Within r2SCAN+SOC, InCr2F6 (C2) is found to have a magnetocrystalline anisotropy constant of 0.48 MJ/m³ and a magnetocrystalline energy of 0.22 meV per magnetic atom. Within r2SCAN+SOC, Ti$_2$CrIr$_2$AgAl$_2$ (P-4m2) is found to have a magnetocrystalline anisotropy constant of 0.29 MJ/m³, a magnetocrystalline energy of 0.21 meV per magnetic atom and a spin part of the magnetisation of 0.14 T.